Calculated properties

FeCu₂Zn₄ (I4/mmm, tetragonal)
functional: optB86b-vdW
remark: doubtful: it includes the strain energy of another functional's geometry
formation enthalpy: 0.09 eV/atom

LaYAl₄ (F4̄3m, cubic)
functional: r²SCAN
L* (CIELAB colour): 83
CIELAB a*: -3
color parameter b*: 3
C* value in CIELAB color space: 4

Ba(110) on Si-ended CoSi(111) (FeSi structure)
functional: r2SCAN+rVV10
interfacial distance: 1.64 Å

bilayer Cr3S4
functional: r2SCAN+rVV10
interlayer normal stiffness: 60.1 GPa/nm
interlayer shear force constant per unit area: 21.2 GPa/nm
vdW gap between facing atomic planes: 2.94 Å

Mg4SnN4 (P-1)
functional: r²SCAN
elastic stiffness C44: 57.0 GPa
elastic stiffness C55: 57.6 GPa
elastic stiffness C66: 78.9 GPa
elastic stiffness C14: -0.2 GPa
elastic stiffness C15: -1.4 GPa
elastic stiffness C16: -18.2 GPa

Ag₂In₂SiS₆ (Cc, monoclinic)
functional: r²SCAN
longitudinal e_max: 0.40 C/m²
longitudinal d_max: 9.3 pC/N
maximum shear piezoelectric coefficient d: 13.2 pC/N
magnitude of the hydrostatic piezoelectric coefficient d_h: 2.7 pC/N
longitudinal g_max: 100 mV m/N
maximum k_t²: 2.9 %

ZrTi₂C₂ (R3̄m, rhombohedral)
functional: r²SCAN
partial DOS of Zr 4d states at E_F per eV and Zr atom: 0.32
partial DOS of Ti 3d states at E_F per eV and Ti atom: 1.02
partial DOS of C 2p states at E_F per eV and C atom: 0.083

TaPdSi (Pnma, orthorhombic)
functional: r²SCAN
DOS(E_F) (with SOC): 0.52 per eV per atom

cristobalite-type BAsO₄
functional: r²SCAN
formation enthalpy: -1.82 eV/atom

Bi2Si3O9 (P63/m)
functional: HSE
calculated VBM–CBM gap: 5.09 eV

MgAc₂O₄ (I4/mmm, tetragonal)
functional: GGA-PBEsol
remark: without LO-TO splitting
highest phonon wavenumber at q = 0 (without LO–TO splitting): 667 1/cm

CaSnS3 (P21/c), 119Sn Mössbauer spectrum
functional: r2SCAN+rVV10
chemical isomer shift of tin relative to SnO₂ or CaSnO₃: 1.33 mm/s
tin quadrupole splitting Δ: 0.80 mm/s
Sn-site V_zz: -8.55 ×10²¹ V/m²
η of the EFG at Sn: 0.88